r2SCAN run on TiCr5Ga2 (No. 115), at T = 300 K finished: median mean free path of heat-carrying phonons = 22 nm, median group velocity of heat-carrying phonons = 2.7 km s⁻¹, median τph (heat carriers) = 9.5 ps
r2SCAN run on YAlIrO6 (No. 163), at T = 600 K finished: median mean free path of heat-carrying phonons = 17 nm, median group velocity of heat-carrying phonons = 3.1 km s⁻¹, median τph (heat carriers) = 5.1 ps
r2SCAN run on Gd3BiO3 (No. 12), at T = 600 K finished: median mean free path of heat-carrying phonons = 12 nm, median group velocity of heat-carrying phonons = 2.0 km s⁻¹, median τph (heat carriers) = 5.9 ps
r2SCAN run on CrAsTe (No. 29), at T = 300 K finished: median mean free path of heat-carrying phonons = 130 nm, median group velocity of heat-carrying phonons = 2.4 km s⁻¹, median τph (heat carriers) = 49 ps
r2SCAN run on In2Ga4O9 (No. 165), at T = 300 K finished: median mean free path of heat-carrying phonons = 43 nm, median group velocity of heat-carrying phonons = 3.3 km s⁻¹, median τph (heat carriers) = 11 ps
r2SCAN run on Sr3Gd4O9 (No. 146), at T = 300 K finished: median mean free path of heat-carrying phonons = 32 nm, median group velocity of heat-carrying phonons = 2.6 km s⁻¹, median τph (heat carriers) = 9.3 ps
r2SCAN run on LaRhTeO6 (No. 163), at T = 600 K finished: median mean free path of heat-carrying phonons = 12 nm, median group velocity of heat-carrying phonons = 2.5 km s⁻¹, median τph (heat carriers) = 4.9 ps
r2SCAN run on CuAl5Se8 (No. 111), at T = 300 K finished: median mean free path of heat-carrying phonons = 100 nm, median group velocity of heat-carrying phonons = 2.2 km s⁻¹, median τph (heat carriers) = 43 ps
r²SCAN+rVV10 run on PtSnSe4 (No. 10), at T = 600 K finished: median mean free path of heat-carrying phonons = 29 nm, median group velocity of heat-carrying phonons = 2.3 km s⁻¹, median τph (heat carriers) = 11 ps
r2SCAN run on GaTaO4 (C2/m), at 600 K finished: median mean free path of heat-carrying phonons = 20 nm, median group velocity of heat-carrying phonons = 2.7 km s⁻¹, median τph (heat carriers) = 5.5 ps
r²SCAN+rVV10 run on GaAl2Te3 (No. 12), at T = 300 K finished: median mean free path of heat-carrying phonons = 58 nm, median group velocity of heat-carrying phonons = 1.6 km s⁻¹, median τph (heat carriers) = 34 ps
r2SCAN run on Nd4O4Se3 (No. 38), at T = 300 K finished: median mean free path of heat-carrying phonons = 21 nm, median group velocity of heat-carrying phonons = 2.3 km s⁻¹, median τph (heat carriers) = 10 ps
r2SCAN run on ZnTiTeO6 (No. 163), at T = 300 K finished: median mean free path of heat-carrying phonons = 9.7 nm, median group velocity of heat-carrying phonons = 3.1 km s⁻¹, median τph (heat carriers) = 3.8 ps
r2SCAN run on MgIn2TiO6 (No. 146), at T = 600 K finished: median mean free path of heat-carrying phonons = 33 nm, median group velocity of heat-carrying phonons = 3.5 km s⁻¹, median τph (heat carriers) = 7.4 ps
r2SCAN run on pyrite-type platinum dinitride, at T = 300 K finished: median mean free path of heat-carrying phonons = 630 nm, median group velocity of heat-carrying phonons = 3.7 km s⁻¹, median τph (heat carriers) = 130 ps
r2SCAN run on BaGeTeO6 (No. 163), at T = 300 K finished: median mean free path of heat-carrying phonons = 25 nm, median group velocity of heat-carrying phonons = 2.7 km s⁻¹, median τph (heat carriers) = 11 ps
r²SCAN+U run on Ga2VMoO6 (No. 15), at T = 300 K finished: median mean free path of heat-carrying phonons = 93 nm, median group velocity of heat-carrying phonons = 3.1 km s⁻¹, median τph (heat carriers) = 22 ps
r²SCAN+rVV10 run on KLaSiS4 (No. 4), at T = 300 K finished: median mean free path of heat-carrying phonons = 10 nm, median group velocity of heat-carrying phonons = 1.9 km s⁻¹, median τph (heat carriers) = 4.4 ps
r²SCAN+U run on ZnScCrO4 (No. 74), at T = 300 K finished: median mean free path of heat-carrying phonons = 170 nm, median group velocity of heat-carrying phonons = 3.8 km s⁻¹, median τph (heat carriers) = 41 ps
r2SCAN run on Ba3Mn2S7 (No. 139), at T = 300 K finished: median mean free path of heat-carrying phonons = 4.3 nm, median group velocity of heat-carrying phonons = 1.9 km s⁻¹, median τph (heat carriers) = 2.5 ps
r2SCAN run on NaSr3Be3(BO3)3F4 (No. 160), at T = 300 K finished: median mean free path of heat-carrying phonons = 8.6 nm, median group velocity of heat-carrying phonons = 2.9 km s⁻¹, median τph (heat carriers) = 3.0 ps
r2SCAN run on SrGa2SnO6 (R-3), at 300 K finished: median mean free path of heat-carrying phonons = 42 nm, median group velocity of heat-carrying phonons = 3.6 km s⁻¹, median τph (heat carriers) = 11 ps
r²SCAN+rVV10 run on Ca2MgBi2 (No. 36), at T = 300 K finished: median mean free path of heat-carrying phonons = 26 nm, median group velocity of heat-carrying phonons = 1.6 km s⁻¹, median τph (heat carriers) = 14 ps
r2SCAN run on Zn2Ge2As3P (No. 5), at T = 300 K finished: median mean free path of heat-carrying phonons = 220 nm, median group velocity of heat-carrying phonons = 2.8 km s⁻¹, median τph (heat carriers) = 62 ps